Q: What does DFT-r2SCAN give for CaAg3Au2 [C2/m]?
A: The distance to the convex hull is 61 meV per atom, the E_coh is 3.24 eV per atom, the DOS at the Fermi level is 0.28 per eV per atom, the γ_band is 3.96 mJ/(mol K²), the D_calc is 10.49 g/cm3 and the formation energy with SOC is -0.320 eV per atom.